First-principles data

With PBEsol, we obtain for orthorhombic BFe₂Pd (space group Cmcm) a volume of 10.5 Å3/atom.
Calculations on A-type dipraseodymium trioxide (space group P3̄m1) with r2SCAN+D4 yield a unit-cell parameter a of 3.890 angstrom and a lattice parameter c of 6.062 angstrom. In the lab, it shows a = 3.859, c = 6.008 Å (trigonal).
With r2SCAN, we obtain for Ce2Mn3Cu9P7 (space group P-6) a resistivity × MFP, worst axis of 263 ×10⁻¹⁶ Ω m².
With r2SCAN, we obtain for L12 IrMn₃ a Mn RMS displacement per axis at 298 K of 0.068 angstrom and an Ir RMS displacement per axis at 298 K of 0.062 angstrom.